{"formula": "Cs2KMoBrF5", "sg": "I4mm, no. 107", "xc": "HSEsol", "unit cell volume (Z = 2) [Å³]": 465.5}
{"formula": "Sr3Lu8ZnO16", "sg": "Pm, no. 6", "xc": "HSE06", "unit cell volume (Z = 1) [Å³]": 382.2}
{"formula": "BaSrTi2N4", "sg": "I-4, no. 82", "xc": "r2SCAN+D3(BJ)-ATM", "unit cell volume [Å³]": 258.7, "number of atoms in the cell": 16, "volume per atom [Å³]": 16.17}
{"formula": "ZrSHBr", "sg": "R3m, no. 160", "xc": "PET-OMat-S+D3(BJ) (machine-learned potential)", "unit cell volume (hexagonal axes, 12 atoms) [Å³]": 210.1}
{"formula": "K3CoH6", "sg": "Pnma", "xc": "r2SCAN", "unit cell volume [Å³]": 600.8, "number of formula units Z": 4}
{"formula": "Fr2CoO3", "sg": "Cmcm, no. 63", "xc": "r2SCAN+U", "unit cell volume [Å³]": 566.4, "number of formula units Z": 4}
{"formula": "rocksalt VH", "sg": "Fm-3m, no. 225", "xc": "PBE", "unit cell volume [Å³]": 61.70, "number of atoms in the cell": 8, "volume per atom [Å³]": 7.712}
{"formula": "NbSn2", "sg": "I4/mcm", "xc": "vdW-DF2", "unit cell volume [Å³]": 299.7, "number of atoms in the cell": 12}
{"formula": "Hf3Mo3AlAs2", "sg": "P-62m, no. 189", "xc": "r2SCAN", "unit cell volume (Z = 1) [Å³]": 153.3, "volume per atom [Å³]": 17.03}
{"formula": "ordered GaP0.5Sb0.5", "sg": "I-42d, no. 122", "xc": "LDA", "unit cell volume [Å³]": 373.7, "number of atoms in the cell": 16}
{"formula": "ordered CdS0.875Se0.125", "sg": "P3m1, no. 156", "xc": "r2SCAN+rVV10", "unit cell volume [Å³]": 407.0, "number of atoms in the cell": 16, "volume per atom [Å³]": 25.44}
{"formula": "minrecordite CaZn(CO3)2", "xc": "r2SCAN", "unit cell volume (hexagonal axes) [Å³]": 321.3, "number of atoms in the cell": 30}